- rhombohedral ScZnAlO4 in R3m, no. 160: MACE-MPA-0 (machine-learned potential) unit-cell volume (hexagonal axes) 234.0 Å³, number of atoms in the cell 21, volume per atom 11.14 Å³
- TiS2 in Pa-3: GFN1-xTB (tight binding) unit-cell volume 198.2 Å³, number of formula units Z 4, volume per atom 16.52 Å³
- barium monoferrite (BaFe2S4) in I4/m: PBE unit-cell volume (Z = 2) 310.2 Å³, volume per atom 22.16 Å³
- orthorhombic FeCu2Al2In2 in F222, no. 22: PBEsol unit-cell volume (28 atoms) 439.3 Å³
- hexagonal Ni3Sb in P6_3/mmc, no. 194: PET-OMat-S (machine-learned potential) unit-cell volume 103.1 Å³, number of atoms in the cell 8
- rhombohedral Ba4CoI2O12 in R-3m, no. 166: r2SCAN unit-cell volume (hexagonal axes, 57 atoms) 806.0 Å³, volume per atom 14.14 Å³
- tetragonal Ni2AuGa in P4/mmm, no. 123: OFR2 unit-cell volume (4 atoms) 51.00 Å³
- orthorhombic La3Cu2Si3 in Cmcm, no. 63: r2SCAN unit-cell volume 721.9 Å³, number of atoms in the cell 32
- tetragonal Ta5Mo2 in I4/mmm, no. 139: r2SCAN unit-cell volume (14 atoms) 241.6 Å³
- Ho2SiO5 in P21/c: r2SCAN unit-cell volume (Z = 4) 392.6 Å³, volume per atom 12.27 Å³
- orthorhombic YAlGe in Cmcm, no. 63: PBEsol unit-cell volume 261.0 Å³, number of atoms in the cell 12
- orthorhombic CaPdAu3 in Cmcm, no. 63: r2SCAN unit-cell volume 402.8 Å³, number of atoms in the cell 20
- BaPd4B in Pnma: r2SCAN unit-cell volume 417.8 Å³, number of formula units Z 4, volume per atom 17.41 Å³
- rhombohedral TlCrGeSeS3 in R-3, no. 148: r2SCAN unit-cell volume (hexagonal axes, 42 atoms) 1114 Å³
- triclinic PbSnO2F4 in P-1, no. 2: r2SCAN unit-cell volume 214.9 Å³, number of atoms in the cell 16, volume per atom 13.43 Å³
- beta-CsSnI3: r2SCAN unit-cell volume (10 atoms) 475.2 Å³, volume per atom 47.52 Å³
- rhombohedral Ca2SCl2 in R-3m, no. 166: rev-vdW-DF2 unit-cell volume (hexagonal axes, Z = 3) 382.9 Å³
- beta′-CuZn: r2SCAN unit-cell volume 25.10 Å³, number of atoms in the cell 2
- orthorhombic Ca2Ag3Sn5 in Cmc2_1, no. 36: r2SCAN unit-cell volume 985.2 Å³, number of atoms in the cell 40, volume per atom 24.63 Å³
- hexagonal Cu3Ta7O19 in P6_3/m, no. 176: r²SCAN+U unit-cell volume 680.3 Å³, number of formula units Z 2
- hexagonal NbSe2 in P6_3/mmc, no. 194: GFN1-xTB (tight binding) unit-cell volume 208.7 Å³, number of formula units Z 4
- cubic PdAg2Sn in Fm-3m, no. 225: PBE unit-cell volume (Z = 4) 294.7 Å³
- 9R-BaGeO3 in R-3m: MACE-MPA-0 (machine-learned potential) unit-cell volume (hexagonal axes) 615.4 Å³, number of atoms in the cell 45
- orthorhombic VMn2Co3Ge3 in Pnma, no. 62: r2SCAN unit-cell volume 467.6 Å³, number of formula units Z 4